Simulation summary

Task: estimate the rev-vdW-DF2 result for the Ti-Mo compound TiMo (space group Pm-3m, No. 221).
Answer: unit cell volume 31.08 Å³ and number of atoms in the cell 2

Task: estimate the PET-OMat-S+D3(BJ) (machine-learned potential) result for Al2SbP (space group I-42d, No. 122).
Answer: unit cell volume 815.6 Å³ and number of formula units Z 8

Q: What does DFT-r2SCAN give for A15 vanadium-gallium?
A: The cell volume V (8 atoms) is 111.7 Å³ and the volume per atom is 13.96 Å³.

Q: What does vdW-DF3-opt1 give for the Mo-W-Rh-Cu compound MoWRh4Cu2 (space group Cmmm, No. 65)?
A: The unit-cell volume (16 atoms) is 217.0 Å³ and the volume per atom is 13.56 Å³.